DFT results

When Ba8IrAgAu2 [P2/m] is calculated with r²SCAN (remark: metallic, and in good metals electrons carry most of the heat), the longitudinal sound speed is 2.28 km/s, the transverse sound speed is 1.14 km/s, the mean sound speed is 1.28 km/s, the Debye temperature is 105 K and the minimum lattice thermal conductivity is 0.19 W/(m K). When intermetallic Nb6AlSn [Pm-3, no. 200] is calculated with r²SCAN (remark: metallic, and in good metals electrons carry most of the heat), the longitudinal sound speed is 5.29 km/s and the minimum lattice thermal conductivity is 0.81 W/(m K).